DFT results

crystal  space group  theory  remark  result
Ta2Mn3Si  R-3m, rhombohedral  PBEsol  another spin order may be lower  net magnetic moment 2.74 μB/formula unit
CsAl(SO4)2  P-3, trigonal  r²SCAN  -  magnetic moment per formula unit 0.00 μB
La2FeNiO6  R-3, rhombohedral  MS-B86bl  -  magnetic moment per formula unit 4.0 μB
V2Sn3Se10  P-3m1, trigonal  r2SCAN+D3(BJ)  another spin order may be lower  magnetic moment 2.11 μB per formula unit
InSb15Br48  Cm  HSE06+D3  -  total spin moment 0.00 μB per formula unit
NiO  Fm-3m, cubic  LDA  in its own antiferromagnetic order  magnetic moment per formula unit 0.00 μB
W3MoB4  Amm2  r²SCAN  -  net magnetic moment 0.00 μB per formula unit
MnSCl  Pmmn, orthorhombic  PBE  -  net magnetic moment 0.00 μB/formula unit
TiV8  I4/mmm, tetragonal  r²SCAN  -  magnetic moment 0.00 μB per formula unit
V8Co2O15F5  Amm2, orthorhombic  PBE+U  another spin order may be lower  net moment per formula unit 15.0 μB
Tc2Si  I4/mmm  r²SCAN  -  magnetic moment per formula unit 0.00 μB
InAlAs2  Pna21  r2SCAN+rVV10  -  magnetic moment 0.00 μB/formula unit
MnFePdNi9  P4mm  PBEsol  another spin order may be lower  net magnetic moment 11.60 μB per formula unit
Gd3Ni  Pnma, orthorhombic  r²SCAN  -  total magnetic moment 23.7 μB per formula unit
Fe3Co3NiPd2  P31m, trigonal  PBEsol  another spin order may be lower  net magnetic moment 14.21 μB per formula unit
MoO3  P4/nmm, tetragonal  r²SCAN  -  magnetic moment 0.00 μB per formula unit
fluorite-type AuGa2  -  PBE  -  total spin moment 0.00 μB per formula unit
Zn2GaPN4  Pmn21, orthorhombic  r2SCAN+rVV10  -  total magnetic moment 0.00 μB per formula unit
Re2Pt2Se5Te3  P3m1, trigonal  LDA  another spin order may be lower  magnetic moment 1.86 μB/formula unit
Zn2SiO4 phase II  -  HSE06  -  magnetic moment per formula unit 0.00 μB
Sr(OH)2  P-3m1  r2SCAN+rVV10  -  net magnetic moment 0.00 μB/formula unit
Cs2C14As3  P-1, triclinic  r2SCAN+rVV10  -  total magnetic moment per formula unit 0.00 μB
VSiC2  Pm  PBE  -  magnetic moment 0.24 μB per formula unit
NaAu3S2  P-3m1, trigonal  r2SCAN+rVV10  -  total magnetic moment 0.00 μB/formula unit
K2BeH4  P-3m1, trigonal  PBE  -  total spin moment 0.00 μB per formula unit
Ca3ErPd4  P4/mmm  r²SCAN  4f moments left out  total spin moment 0.00 μB/formula unit
LiSi3B2  Cm  r²SCAN  -  total spin moment per formula unit 0.00 μB
CdI2-type HfTe2  -  r2SCAN+rVV10  -  net magnetic moment 0.00 μB/formula unit
Co3Mn5O12  R3, rhombohedral  r2SCAN+U  -  total spin moment per formula unit 8.0 μB
La2Ni4GeP3  P4mm, tetragonal  r²SCAN  -  magnetic moment 0.00 μB per formula unit
CrW3Sb8  P422  LDA  not the ground state  magnetic moment 2.40 μB/formula unit
A15 Nb3Ge  Pm-3n  revTPSS  -  total magnetic moment per formula unit 0.00 μB